Computed values

- W2MoSiC4 (space group No. 156), 40% unlike-species pairs, P3m1 ordering: OFR2 calculated band gap 0.00 eV
- YZnGa3 (100) (space group No. 107), film 6.2 angstroms in thickness: HSE06 calculated band gap 0.00 eV